| compound | space group | functional | small-sphere absorption in water over the 400–700 nm range [μm²/μm³] | small-sphere absorption in water over the 700–1350 nm range [μm²/μm³] |
|---|---|---|---|---|
| YAu₅ | P6̄2m, no. 189 | r²SCAN | 23 | 6.0 |
| Ti₁₀GaSb₆ | P3̄1m, no. 162 | r²SCAN | 17 | 5.6 |
| TaFeCoPt | Pmmm, no. 47 | r²SCAN | 7.4 | 2.3 |
| LaY₂Si₄ | Immm, no. 71 | r²SCAN | 16 | 5.1 |
| Nb2NiSe5 | Cmcm | r2SCAN+rVV10 | 15 | 4.7 |
| Ca₄Ag₃Au | Pmm2, no. 25 | r²SCAN | 39 | 6.2 |
| Ag₂ZnAl | Pmm2, no. 25 | r²SCAN | 13 | 2.7 |
| BaAu₄Al₈Ge | P4mm, no. 99 | r²SCAN | 15 | 7.8 |
| CaHfRu₆B₄ | Pmmm, no. 47 | r²SCAN | 15 | 5.7 |
| Rb₂KZnF₆ | I4/m, no. 87 | r²SCAN | 12 | 4.4 |
| Sc6BSe5 | C2/m | r²SCAN | 15 | 13 |
| SrAgGaGe₂ | I4̄m2, no. 119 | r²SCAN | 13 | 6.2 |
| In₇Sn₂Bi₃ | P2/m, no. 10 | r2SCAN+rVV10 | 5.7 | 1.6 |
| CaAg2SnSe4 | Imma | r²SCAN | 10 | 6.6 |
| YAgIn | P6̄m2, no. 187 | r²SCAN | 21 | 7.0 |
| Eu₂NH | R3̄m, no. 166 | r²SCAN | 8.2 | 13 |
| BaPdCuSi | R3m, no. 160 | r²SCAN | 34 | 6.0 |
| Ru2FeGa | Fm-3m | r²SCAN | 9.6 | 3.4 |
| Ca2Ir5InSi2 | P4/mbm | r²SCAN | 20 | 4.6 |
| Ca3Pd2As4 | C2/m | r²SCAN | 14 | 6.0 |
| Nb₂CTeSe | P3m1, no. 156 | r2SCAN+rVV10 | 12 | 4.4 |
| Sr₂Ag₄In₅ | Fmmm, no. 69 | r²SCAN | 20 | 4.4 |
| Ta3Mo3B4 | Amm2 | r²SCAN | 10 | 4.3 |
| Zr4TiN5 | I4/m | r²SCAN | 60 | 1.2 |
| CaRu₂Si₂ | I4/mmm, no. 139 | r²SCAN | 19 | 5.8 |
| ZnIn5 | C2/m | r²SCAN | 3.2 | 0.99 |
| SrAgZn11 | C2/m | r²SCAN | 10 | 2.7 |
| Ba8Ag2Au3 | Cmmm | r²SCAN | 39 | 8.6 |
| BaMgAgBi₂ | I4̄m2, no. 119 | r2SCAN+rVV10 | 11 | 8.0 |
| AuZr2S4 | Fd-3m | r²SCAN | 13 | 4.6 |
| Pd₆GaSe₂ | I4mm, no. 107 | r²SCAN | 18 | 3.6 |
| ScRuRhIn | F4̄3m, no. 216 | r²SCAN | 14 | 6.6 |